Calculated properties

| Compound | Symmetry | Method | Result |
|---|---|---|---|
| Mg2Ni2AuZn5 | P4/mbm | DFT-r2SCAN | interband ε_2 at 3 eV 14; interband ε_2 at 5 eV 3.9 |
| MgAg6Zn12 | #166 | DFT-r2SCAN | interband ε_2 at 3 eV 11; interband ε_2 at 5 eV 2.5 |
| Ni3PtSi4 | P21/m | DFT-r2SCAN | interband ε_2 at 3 eV 14; interband ε_2 at 5 eV 13 |
| Sc3Pt2AuIn3 | #189 | DFT-r2SCAN | interband ε_2 at 0.5 eV 16; interband ε_2 at 0.75 eV 10; interband ε_2 at 1 eV 11; interband ε_2 at 1.25 eV 31; interband ε_2 at 1.5 eV 34; interband ε_2 at 2 eV 28 |
| FePt5 | #189 | DFT-r2SCAN | interband ε_2 at 0.5 eV 123; interband ε_2 at 0.75 eV 85; interband ε_2 at 1 eV 58; interband ε_2 at 1.25 eV 52; interband ε_2 at 1.5 eV 41; interband ε_2 at 2 eV 24 |
| Ag4AuIn | #12 | DFT-r2SCAN | interband ε_2 at 0.5 eV 63; interband ε_2 at 0.75 eV 33; interband ε_2 at 1 eV 16; interband ε_2 at 1.25 eV 10; interband ε_2 at 1.5 eV 7.5; interband ε_2 at 2 eV 5.1 |
| CaAgAu2 | Pmmn | DFT-r2SCAN | interband ε_2 at 3 eV 3.0; interband ε_2 at 5 eV 5.4 |
| TaNb3Mo | #2 | DFT-r2SCAN | interband ε_2 at 0.5 eV 87; interband ε_2 at 0.75 eV 48; interband ε_2 at 1 eV 27; interband ε_2 at 1.25 eV 20; interband ε_2 at 1.5 eV 19; interband ε_2 at 2 eV 22 |
| Ca2ZnSn | Fm-3m | DFT-r2SCAN | interband ε_2 at 0.5 eV 84; interband ε_2 at 0.75 eV 57; interband ε_2 at 1 eV 46; interband ε_2 at 1.25 eV 47; interband ε_2 at 1.5 eV 19; interband ε_2 at 2 eV 14 |
| ScMo3B4 | Amm2 | DFT-r2SCAN | interband ε_2 at 3 eV 16; interband ε_2 at 5 eV 13 |
| Ti3PSe3 | #214 | DFT-r2SCAN | interband ε_2 at 0.5 eV 63; interband ε_2 at 0.75 eV 37; interband ε_2 at 1 eV 27; interband ε_2 at 1.25 eV 19; interband ε_2 at 1.5 eV 17; interband ε_2 at 2 eV 11 |
| BaCaMg2Ge2 | #164 | DFT-r2SCAN | interband ε_2 at 0.5 eV 1.1; interband ε_2 at 0.75 eV 2.0; interband ε_2 at 1 eV 4.9; interband ε_2 at 1.25 eV 6.9; interband ε_2 at 1.5 eV 15; interband ε_2 at 2 eV 20 |
| ScNb5C6 | #12 | DFT-r2SCAN | interband ε_2 at 0.5 eV 76; interband ε_2 at 0.75 eV 38; interband ε_2 at 1 eV 18; interband ε_2 at 1.25 eV 12; interband ε_2 at 1.5 eV 10; interband ε_2 at 2 eV 8.5 |
| Mn5Si3-type Zr5Si3 | #193 | DFT-r2SCAN | interband ε_2 at 3 eV 13; interband ε_2 at 5 eV 10 |
| LaIrPN | #129 | DFT-r2SCAN | interband ε_2 at 0.5 eV 18; interband ε_2 at 0.75 eV 18; interband ε_2 at 1 eV 12; interband ε_2 at 1.25 eV 6.8; interband ε_2 at 1.5 eV 5.0; interband ε_2 at 2 eV 12 |
| BaSrCa2Au | #123 | DFT-r2SCAN | interband ε_2 at 0.5 eV 39; interband ε_2 at 0.75 eV 25; interband ε_2 at 1 eV 24; interband ε_2 at 1.25 eV 21; interband ε_2 at 1.5 eV 14; interband ε_2 at 2 eV 7.5 |
| Mg3IrZn8 | #160 | DFT-r2SCAN | interband ε_2 at 0.5 eV 39; interband ε_2 at 0.75 eV 39; interband ε_2 at 1 eV 45; interband ε_2 at 1.25 eV 43; interband ε_2 at 1.5 eV 38; interband ε_2 at 2 eV 40 |
| Y2NiIr | #11 | DFT-r2SCAN | interband ε_2 at 3 eV 12; interband ε_2 at 5 eV 6.4 |
| Sr2CoAuN | P4/mmm | DFT-r2SCAN | interband ε_2 at 0.5 eV 23; interband ε_2 at 0.75 eV 15; interband ε_2 at 1 eV 20; interband ε_2 at 1.25 eV 13; interband ε_2 at 1.5 eV 8.4; interband ε_2 at 2 eV 8.2 |
| Y5TeSe4 | #12 | r2SCAN+rVV10 | interband ε_2 at 3 eV 1.6; interband ε_2 at 5 eV 6.1 |
| TlAgO2 | R-3m | DFT-r2SCAN | interband ε_2 at 3 eV 2.2; interband ε_2 at 5 eV 7.8 |
| MgPd5Ag4 | P4/mmm | DFT-r2SCAN | interband ε_2 at 3 eV 8.9; interband ε_2 at 5 eV 4.4 |
| Zr3Ru4Zn | #123 | DFT-r2SCAN | interband ε_2 at 0.5 eV 40; interband ε_2 at 0.75 eV 22; interband ε_2 at 1 eV 17; interband ε_2 at 1.25 eV 19; interband ε_2 at 1.5 eV 21; interband ε_2 at 2 eV 23 |
| Nb4MoRu3 | #47 | DFT-r2SCAN | interband ε_2 at 3 eV 28; interband ε_2 at 5 eV 19 |
| LaMgIrSi2 | #119 | DFT-r2SCAN | interband ε_2 at 0.5 eV 44; interband ε_2 at 0.75 eV 43; interband ε_2 at 1 eV 32; interband ε_2 at 1.25 eV 22; interband ε_2 at 1.5 eV 18; interband ε_2 at 2 eV 17 |
| Li2Mg2RuPdSn2 | #115 | DFT-r2SCAN | interband ε_2 at 0.5 eV 95; interband ε_2 at 0.75 eV 35; interband ε_2 at 1 eV 23; interband ε_2 at 1.25 eV 13; interband ε_2 at 1.5 eV 9.0; interband ε_2 at 2 eV 7.3 |
| RbLiTlSe2 | #12 | r2SCAN+rVV10 | interband ε_2 at 3 eV 3.4; interband ε_2 at 5 eV 5.3 |
| Ca2LaRh9 | #166 | DFT-r2SCAN | interband ε_2 at 3 eV 13; interband ε_2 at 5 eV 6.9 |
| ScPd9Sb2 | #123 | DFT-r2SCAN | interband ε_2 at 3 eV 15; interband ε_2 at 5 eV 7.3 |
| NiTeS | #156 | r2SCAN+rVV10 | interband ε_2 at 0.5 eV 39; interband ε_2 at 0.75 eV 46; interband ε_2 at 1 eV 36; interband ε_2 at 1.25 eV 31; interband ε_2 at 1.5 eV 35; interband ε_2 at 2 eV 28 |
| Ca2MgIr3 | #194 | DFT-r2SCAN | interband ε_2 at 3 eV 13; interband ε_2 at 5 eV 5.9 |
| Sc2NiPt | #123 | DFT-r2SCAN | interband ε_2 at 0.5 eV 33; interband ε_2 at 0.75 eV 19; interband ε_2 at 1 eV 11; interband ε_2 at 1.25 eV 6.9; interband ε_2 at 1.5 eV 6.6; interband ε_2 at 2 eV 7.5 |